Computed values

V$_{2}$MoS$_{5}$Te in P3m1
functional: r2SCAN+D3(BJ)
conventional cell volume: 168.2 Å³
number of atoms in the cell: 9

Cu2HgSnTe3Se in Cm, no. 8
functional: HISS
conventional cell volume: 457.6 Å³
number of atoms in the cell: 16
volume per atom: 28.60 Å³

NbWSi$_{4}$ in C2/m
functional: PBE
conventional cell volume: 170.5 Å³
number of formula units Z: 2

NbS$_{2}$Cl$_{2}$ in C2/m
functional: PBE
remark: it relaxed far from the starting structure
conventional cell volume: 537.0 Å³
number of formula units Z: 4

Na$_{2}$SICl$_{3}$Br$_{2}$ in Fmm2
functional: r²SCAN
conventional cell volume: 1087 Å³
number of atoms in the cell: 36

Mg4ZnO5 in I4/m
functional: PET-MAD-S 1.6 (machine-learned potential)
conventional cell volume: 187.0 Å³
number of atoms in the cell: 20

NaB$_{15}$ in Imma
functional: PBEsol
conventional cell volume: 499.2 Å³
number of atoms in the cell: 64

Heusler Pd$_{2}$TiSn
functional: PET-MAD (a learned potential that was trained on r2SCAN), at its own relaxed structure and not DFT's
conventional cell volume: 264.8 Å³
number of formula units Z: 4